Computed values

Task: estimate the r²SCAN result for ScAuGe (space group P63mc) (at 2.5 GPa) (remark: doubtful).
Answer: N(E) within ~0.2 eV of E_F 0.136 states/eV per atom

Q: What does LAK give for rutile RuO2?
A: The N(E) within ~0.2 eV of E_F is 0.451 states/eV per atom.

Q: What does LDA give for MoRu3 (space group P-6m2, no. 187)?
A: The N(E) within ~0.2 eV of E_F is 0.918 states/eV per atom and the mean Fermi speed is 4.928 10⁵ m/s.

Task: estimate the LDA result for LiTlGe (space group F-43m, no. 216).
Answer: N(E) within ~0.2 eV of E_F 0.114 states/eV per atom

Q: What does LDA give for NbW2MoC4 (space group Cmm2, no. 35)?
A: The N(E) within ~0.2 eV of E_F is 0.357 states/eV per atom.

Q: What does WC give for WSiAs (space group P4/nmm)?
A: The N(E) within ~0.2 eV of E_F is 0.513 states/eV per atom.

Task: estimate the LDA result for WGeC2 (space group P3m1, no. 156).
Answer: N(E) within ~0.2 eV of E_F 0.223 states/eV per atom and mean Fermi speed 5.291 10⁵ m/s

Q: What does PBEsol give for tetragonal ZrH2?
A: The N(E) within ~0.2 eV of E_F is 0.198 states/eV per atom, the mean Fermi speed is 4.430 10⁵ m/s, the isotropically averaged Drude plasma energy is 3.754 eV, the ω_p (basal plane) is 3.687 eV, the intraband plasma energy for polarisation parallel to the c axis is 3.884 eV and the ρ_0λ averaged over transport directions is 19.12 10⁻¹⁶ Ω m².

Task: estimate the rSCAN result for B2 LaZn.
Answer: N(E) within ~0.2 eV of E_F 1.008 states/eV per atom and mean Fermi speed 4.062 10⁵ m/s

Q: What does PBEsol give for A15 V3Sn (space group Pm-3n, no. 223)?
A: The N(E) within ~0.2 eV of E_F is 1.478 states/eV per atom.

Q: What does WC give for rock-salt LuS (space group Fm-3m) (+0.75% biaxial strain in the (001) plane)?
A: The N(E) within ~0.2 eV of E_F is 0.403 states/eV per atom, the mean Fermi speed is 9.655 10⁵ m/s, the strain energy per atom is 2.080 meV atom⁻¹ and the half-trace of the in-plane stress tensor (compression negative) is 2.247 GPa.

Task: estimate the LDA result for Si2CGe (space group P3m1).
Answer: N(E) within ~0.2 eV of E_F 0.251 states/eV per atom and mean Fermi speed 5.362 10⁵ m/s

Q: What does r²SCAN give for the (11-20) surface of Si5CGe4 (space group R3m) (5.6 Å film)?
A: The N(E) within ~0.2 eV of E_F is 0.304 states/eV per atom.

Task: estimate the LAK result for ScNi2Si2 (space group I4/mmm, no. 139).
Answer: N(E) within ~0.2 eV of E_F 0.685 states/eV per atom

Q: What does optB88-vdW give for hcp Re (space group P63/mmc) (at 10 GPa)?
A: The N(E) within ~0.2 eV of E_F is 0.798 states/eV per atom.

Q: What does PBE give for PdSiGe (space group I-4m2, no. 119) (lattice fixed to that of PdPtGe)?
A: The N(E) within ~0.2 eV of E_F is 0.421 states/eV per atom and the mean Fermi speed is 6.167 10⁵ m/s.

Q: What does PBE give for a (111) surface slab of RuGe2 (ca. 14 Å thick, outermost germanium exchanged for silicon)?
A: The N(E) within ~0.2 eV of E_F is 0.678 states/eV per atom.

Q: What does rev-vdW-DF2 give for Ag2CuRu (space group P3m1, no. 156) (lattice fixed to that of Ag2CuAl)?
A: The N(E) within ~0.2 eV of E_F is 0.864 states/eV per atom, the mean Fermi speed is 3.736 10⁵ m/s and the spin polarisation in the vicinity of the Fermi level is -0.55 %.

Q: What does r²SCAN give for B2 MgAg (space group Pm-3m, no. 221)?
A: The N(E) within ~0.2 eV of E_F is 0.265 states/eV per atom and the mean Fermi speed is 13.23 10⁵ m/s.

Q: What does LDA give for WCu2Pt (space group P4/mmm, no. 123) (lattice fixed to that of WMo2Pt)?
A: The N(E) within ~0.2 eV of E_F is 1.404 states/eV per atom and the mean Fermi speed is 2.465 10⁵ m/s.

Q: What does LDA give for a two-dimensional (2D) nanosheet of ZrTe2 (space group P-3m1, no. 164) (3-layer)?
A: The N(E) within ~0.2 eV of E_F is 0.330 states/eV per atom.

Task: estimate the LDA result for CaPd2Si2 (space group I4/mmm, no. 139) (lattice fixed to that of SrPd2Si2).
Answer: N(E) within ~0.2 eV of E_F 0.513 states/eV per atom

Q: What does r²SCAN give for VZr2N3 (space group I4/mmm, no. 139) (remark: not the ground state)?
A: The N(E) within ~0.2 eV of E_F is 0.324 states/eV per atom, the spin polarisation in the vicinity of the Fermi level is 31.83 % and the maximum local spin moment is 1.863 μB.

When Zr (P63/mmc) is measured, the shear modulus is 34.3 GPa. When Zr (hcp, P63/mmc) is measured, the Young's modulus is 96 GPa.
Q: What does PBEsol give for Zr (space group Fm-3m, no. 225)?
A: The N(E) within ~0.2 eV of E_F is 1.421 states/eV per atom, the mean Fermi speed is 5.105 10⁵ m/s, the G_H is 31.71 GPa, the polycrystalline Young's modulus (Hill) is 85.68 GPa, the C11 is 117.8 GPa and the C12 is 84.77 GPa.